monoclinic Fe2Ge2O7 (C2/m, no. 12) by r2SCAN meta-GGA → computed energy band gap 1.9 eV
monoclinic silver tin iridium sulfide AgSn2IrS6 (C2/m, no. 12) by HSE06 hybrid DFT → computed energy band gap 1.4 eV
trigonal AgCoP2Se6 (P-31c, no. 163) by r2SCAN+rVV10 → computed energy band gap 0.7 eV
tetragonal intermetallic SrHg2Cd2 (I4/mmm, no. 139) by r2SCAN+rVV10 → computed energy band gap 0.0 eV
NaUO3F (R3m) by HSE06 hybrid DFT → computed energy band gap 4.0 eV
trigonal ordered ZnS0.5Te0.5 (P3m1, no. 156), -2% biaxial strain in the (0001) plane by HSE06@PBE → computed energy band gap 1.0 eV; vs lab value: unstrained ZnS0.5Te0.5 (alloy): band gap 2.36 eV
rhombohedral zinc iron ruthenium oxide Zn2FeRuO6 (R3, no. 146) by r2SCAN+U → computed energy band gap 0.9 eV
orthorhombic La4N2Te3 (Pnnm, no. 58) by HSE06 hybrid DFT → computed energy band gap 1.3 eV
tetragonal lithium rhenium ruthenium phosphide Li2ReRuP2 (P-4m2, no. 115) by r2SCAN meta-GGA → computed energy band gap 0.0 eV
ThP2Se6 (P42/m) by HSE06 hybrid DFT → computed energy band gap 2.6 eV
monoclinic Sc3CoBC3 (Cm, no. 8), +1.5% uniaxial strain along [100] by revTPSS → computed energy band gap 0.0 eV
cuprite (Cu2O), at 20 GPa by GW (G₀W₀@PBE) → computed energy band gap 0.7 eV; vs lab value: Cu2O (cuprite, Pn-3m) at ambient pressure: band gap 2.1 eV